[r2SCAN meta-GGA] Ru3Ir in Pmmn: resistivity times mean free path along worst axis = 6.13 ×10⁻¹⁶ Ω m²
[r2SCAN+rVV10] FrPbSb in C2/m: resistivity times mean free path along worst axis = 362 ×10⁻¹⁶ Ω m²
[r2SCAN meta-GGA] MnSn2S4 in Cmmm: resistivity times mean free path along worst axis = 37.2 ×10⁻¹⁶ Ω m²
[r2SCAN meta-GGA] CrPd2Pt5 in I4/mmm: resistivity times mean free path along worst axis = 11.2 ×10⁻¹⁶ Ω m²
[r2SCAN meta-GGA] Ba3Zn2In in P4/mmm: resistivity times mean free path along worst axis = 23.8 ×10⁻¹⁶ Ω m²
[r2SCAN+rVV10] YAu2Te3 in C2/m: resistivity times mean free path along worst axis = 80.8 ×10⁻¹⁶ Ω m²
[r2SCAN meta-GGA] YZr2InN in P4/mmm: resistivity times mean free path along worst axis = 17.1 ×10⁻¹⁶ Ω m²
[r2SCAN meta-GGA] BaAg3Sn2 in C2/m: resistivity times mean free path along worst axis = 41.7 ×10⁻¹⁶ Ω m²
[r2SCAN meta-GGA] La2CoPt3As4 in P-4m2: resistivity times mean free path along worst axis = 63.7 ×10⁻¹⁶ Ω m², spin polarisation of current = 43 %
[r2SCAN meta-GGA] PdGaO2 in R-3m: resistivity times mean free path along worst axis = 315 ×10⁻¹⁶ Ω m²
[r2SCAN meta-GGA] Sr2MgPt7P3 in I-4m2: resistivity times mean free path along worst axis = 105 ×10⁻¹⁶ Ω m²
[r2SCAN meta-GGA] Zr6MoRh in I4/mmm: resistivity times mean free path along worst axis = 20.7 ×10⁻¹⁶ Ω m²
[r2SCAN meta-GGA] CaFe2Ge2 in C2/m: resistivity times mean free path along worst axis = 64.0 ×10⁻¹⁶ Ω m²
[r2SCAN meta-GGA] Mn7B3 in P63mc: resistivity times mean free path along worst axis = 36.0 ×10⁻¹⁶ Ω m², spin polarisation of current = 17 %
[r2SCAN meta-GGA] Ti2PdAl8 in P4/mmm: resistivity times mean free path along worst axis = 24.7 ×10⁻¹⁶ Ω m²
[r2SCAN meta-GGA] SrNi2In in Pmma: resistivity times mean free path along worst axis = 16.6 ×10⁻¹⁶ Ω m², spin polarisation of current = 1 %
[r2SCAN meta-GGA] ScCoBC in P4/nmm: resistivity times mean free path along worst axis = 84.4 ×10⁻¹⁶ Ω m²
[r2SCAN meta-GGA] Ba2In6Sn in P-3m1: resistivity times mean free path along worst axis = 36.7 ×10⁻¹⁶ Ω m²
[r2SCAN meta-GGA] MnFe2 in C2/m: resistivity times mean free path along worst axis = 47.6 ×10⁻¹⁶ Ω m²
[r2SCAN meta-GGA] Ba2MgAg4Ge3 in P-4m2: resistivity times mean free path along worst axis = 33.6 ×10⁻¹⁶ Ω m²
[r2SCAN meta-GGA] ordered LaIn0.8Al0.2 in P4/mmm: resistivity times mean free path along worst axis = 47.8 ×10⁻¹⁶ Ω m²
[r2SCAN meta-GGA] Au2GaBi in Pmmn: resistivity times mean free path along worst axis = 14.9 ×10⁻¹⁶ Ω m²
[r2SCAN+rVV10] Ca2In3Bi3 in Pmmm: resistivity times mean free path along worst axis = 18.3 ×10⁻¹⁶ Ω m²
[r2SCAN meta-GGA] Pd2Cu3 in C2/m: resistivity times mean free path along worst axis = 13.2 ×10⁻¹⁶ Ω m²